Computed values

When MnWO4 [C2/c] is calculated with r2SCAN+U+rVV10, the mean Bader basin volume V_Bader of Mn is 9.9 Å3, the mean Bader basin volume V_Bader of W is 9.0 Å3 and the mean Bader basin volume V_Bader of O is 12.4 Å3.
When cerussite (PbCO3) is calculated with r2SCAN, the mean Bader basin volume V_Bader of Pb is 20.9 Å3, the mean Bader basin volume V_Bader of C is 3.0 Å3 and the mean Bader basin volume V_Bader of O is 14.5 Å3.
We ran r2SCAN on Y3NiSn3 [C2/m] and found that its mean Bader basin volume V_Bader of Y is 17.6 Å3, its mean Bader basin volume V_Bader of Ni is 19.4 Å3 and its mean Bader basin volume V_Bader of Sn is 33.0 Å3.
When NiFe3Sb2(PO4)6 [#146] is calculated with r2SCAN+U, the mean Bader basin volume V_Bader of Ni is 8.9 Å3, the mean Bader basin volume V_Bader of Fe is 7.6 Å3, the mean Bader basin volume V_Bader of Sb is 16.8 Å3, the mean Bader basin volume V_Bader of P is 2.9 Å3 and the mean Bader basin volume V_Bader of O is 15.4 Å3.
We ran r2SCAN on Y2Ag2Al [#71] and found that its mean Bader basin volume V_Bader of Y is 17.8 Å3, its mean Bader basin volume V_Bader of Ag is 28.3 Å3 and its mean Bader basin volume V_Bader of Al is 21.5 Å3.
When Pd5Se [Cmmm] is calculated with r2SCAN, the mean Bader basin volume V_Bader of Pd is 15.2 Å3 and the mean Bader basin volume V_Bader of Se is 16.1 Å3.
When La3Ru2Ga2 [#11] is calculated with r2SCAN, the mean Bader basin volume V_Bader of La is 23.9 Å3, the mean Bader basin volume V_Bader of Ru is 23.7 Å3 and the mean Bader basin volume V_Bader of Ga is 22.7 Å3.
When La5Y2In [#42] is calculated with r2SCAN, the mean Bader basin volume V_Bader of La is 34.4 Å3, the mean Bader basin volume V_Bader of Y is 28.3 Å3 and the mean Bader basin volume V_Bader of In is 41.4 Å3.